DFT results

At the DFT (PBEsol) level, Au2Bi (space group P63/mmc) shows a volume of the unit cell (6 atoms) of 127.4 Å³ and a volume per atom of 21.24 Å³. At the DFT (PBEsol) level, tetragonal F1 Se1 Sm1 (space group P4/nmm) shows a conventional cell volume of 110.8 Å³ and a number of formula units Z of 2. At the r2SCAN+rVV10 level, hexagonal N1 Na1 Sn1 (space group P6₃mc) shows a volume of the unit cell (6 atoms) of 104.3 Å³. At the r2SCAN meta-GGA level, SnSiGe3O9 (space group C2) shows a conventional cell volume of 344.6 Å³ and a number of formula units Z of 2. According to DFT (PBEsol), tetragonal Fe1 In3 Rh2 (space group P4/mmm) (remark: not the ground state) has a conventional cell volume of 96.06 Å³, a number of atoms in the cell of 6 and a volume per atom of 16.01 Å³. At the DFT (PBE) level, orthorhombic Cs2 Ni1 Pd2 Se4 (space group Fmmm) shows a unit-cell volume (Z = 4) of 1094 Å³. At the PET-OMAD-S (machine-learned potential) level, rhombohedral C1 N1 Nb1 Ta1 (space group R3m) shows a cell volume (hexagonal axes) of 129.7 Å³ and a number of atoms in the cell of 12. According to r2SCANh, monoclinic Mo7 Ni5 O26 (space group P2) has a cell volume (38 atoms) of 446.5 Å³ and a volume per atom of 11.75 Å³.